First-principles data

Cs3RbK2As2 (space group P3m1) by r2SCAN+rVV10 -> field gradient Vzz (Rb) -2.73 ×10²¹ V/m², field gradient's asymmetry (Rb) 0.00, quadrupole coupling size (Rb) 8.83 MHz, highest NQR line (Rb) 4.41 MHz
zinc blende SiC, Ni_i by r2SCAN with HSE06 band edges (remark: further charges may be stable) -> emission width at 300 K (electron capture at charge +1) 0.34 eV
LuNi2B2C (space group I4/mmm), ε_[001] = +1.5%, uniaxial by HSE -> volume 10 Å³ per atom
Bi3AsS6 (space group P21/m) by HSE06 + SOC -> undoped carriers of each sign (600 K) 1.5e+16 per cm³, undoped carriers of each sign (900 K) 5.7e+17 per cm³
Mg4Ir7P6 (space group Im-3m) by r²SCAN -> states at Fermi level with spin-orbit coupling 0.25 per eV per atom, cohesive energy with spin-orbit coupling 4.92 eV/atom
AuSnSe (space group Pnma) by r2SCAN+rVV10 -> permittivity at 633 nm (ε1) 5.7, permittivity at 633 nm (ε2) 22
Ag2SiS3 (space group Cc) by PBEsol, with the gap widened to HSE06's -> electronic permittivity with the gap widened to HSE06's 6.0, static permittivity with the gap widened to HSE06's 9.4
WAl5 (space group C2/c), Mo substituting for W, 1 in 6 by r2SCAN+SOC -> density of states within about 0.4 eV of the Fermi level 0.252 states/eV per atom
ordered Mg0.5Zn0.5S (space group Cm), conduction electrons by r2SCAN + SOC -> highest power factor over relaxation time (with a coefficient of at least 100 microvolt per K, 900 K) 10 ×10¹⁰ W/(m K² s)
Cu2Hg2O5 (space group P2/c) by r2SCAN+rVV10 -> formation energy -0.4 eV per atom
YPtGe (space group Pnma) by r²SCAN -> highest phonon frequency 240 cm-1, mean phonon frequency 133 cm-1, Debye temperature of the mean phonon frequency 256 K, widest phonon gap 8 cm-1, zero point energy 24.8 meV/atom, isochoric specific heat at 298 K 0.202 J/(g K)
Ta5Cu4Si4 (space group I4/m) by r²SCAN -> unscreened plasma energy of free electrons 2.70 eV, least unscreened plasma energy over polarisations 2.54 eV, lowest plasmon 19.95 eV, sunlight absorbed by an opaque piece 46 %, daylight through a 10 nm film 24 %, width of hyperbolic range 0.00 eV
Lu2TaC2Sb (space group P63/mmc) by r²SCAN -> volume 16 Å³ per atom
CoOF3 (space group C2/m) by HSE -> calculated band gap 2.8 eV
RbGaPH (space group P3m1) by r²SCAN -> electron effective mass 0.18 electron masses
NdCo2B2 (space group I4/mmm), (101) surface, ending in B over Co by r²SCAN -> surface energy 2.5 J/m²
La5PdGe2 (space group Pbam) by r²SCAN -> resistivity times mean free path along worst axis 79.5 ×10⁻¹⁶ Ω m²
HfV2O6 (space group C2/m), (110) slab, slab thickness = 12.9 Å by GGA-PBEsol -> magnetic moment 0.2 μB per atom
GeSbSe (space group Pnna) by r2SCAN+rVV10 -> energy above hull 14 meV/atom, cohesive energy 3.33 eV/atom, density 5.10 g/cm³, formation energy with spin-orbit coupling -0.147 eV/atom
In0.8125Ga0.1875As/InAs0.625Sb0.375 on InAs(001) by HSE06 + SOC (remark: a layer has next to no gap) -> electron barrier from the first layer into the second 0.133 eV, hole barrier from the first layer into the second -0.373 eV, calculated first layer's gap 0.262 eV, calculated second layer's gap 0.022 eV
C5H9N3 (space group P21/c) by r2SCAN+rVV10 -> electron mass (at 17° from [10−1]) 1.9 m_e, electron mass (at 15° from [101]) 3.0 m_e, electron mass (along b) 5.3 m_e
Mg5Pd4Au (space group P4/mmm) by r²SCAN -> states at the Fermi level per eV per atom of its element (Pd 4d) 0.21, states at the Fermi level per eV per atom of its element (Au 5d) 0.051
MgZr2Zn (space group P4/mmm) by SG4 (remark: without LO-TO splitting) -> highest zone-center phonon 317 cm⁻¹
C2H8NNaO6P2 (space group P-1), V_H, on the 2i (0.25, 0.92, 0.98) site by HSE -> transition level above valence band (+1/-1) 2.07 eV, transition level below conduction band (+1/-1) 5.15 eV
Hf3Ru4Al (space group Pmmm) by r²SCAN -> volume 16 Å³ per atom
Sr2MnSn2O8 (space group C2/m) by r2SCAN+U and HSE06 -> strongest infrared line 441 cm-1, strongest infrared line's intensity 2561 km/mol, total infrared intensity 8729 km/mol, highest polar longitudinal frequency 671 cm-1
PtZn2Au (space group P4/mmm) by r²SCAN -> lattice constant a 2.867 Å, lattice constant c 7.263 Å, density 14.54 g/cm³, mean distance to the nearest neighbour 2.689 Å, mean distance from Au to its 12 nearest neighbours 2.816 Å, mean distance from Zn to its 12 nearest neighbours 2.771 Å
SrMg2SnSi (space group I4mm), (100) slab, slab thickness = 6.9 Å by PET-MAD-S 1.6 (machine-learned potential) -> surface energy 1.0 J/m²
P63/mmc InGaO3(10-12) on Fm-3m BaS(100) by r2SCAN+rVV10 -> work of separation 0.765 J/m², shortest distance across 2.47 Å, interface dipole 1.27 eV
Pd4CuIn (space group F-43m), with the lattice vectors of Ni4CuIn by HSE -> calculated band gap 0.0 eV
Mg3Ag2Ga (space group P4/mmm) by r²SCAN -> reflectance (450 nm) 80 %, reflectance (550 nm) 83 %, reflectance (633 nm) 84 %, reflectance (650 nm) 84 %
MnF5 (space group Pnma), (021) slab, half a layer of F termination above F, 2 F, Mn, 2 F, half a layer of F and F by r2SCAN+rVV10 (remark: The electron affinity lies outside the usual range, so it may be wrong) -> tensile surface stress averaged over directions 0.2 N/m